Calculated properties

Q: What does r²SCAN give for AgCNS (C2/c) (remark: doubtful: it relaxed to a cell whose proportions differ from the given one's by over 8%)?
A: The cell volume V (Z = 8) is 572.1 Å³ and the volume per atom is 17.88 Å³.

Task: estimate the r²SCAN result for Rh$_3$Ga$_2$Sn (No. 123).
Answer: cell volume V (Z = 1) 88.08 Å³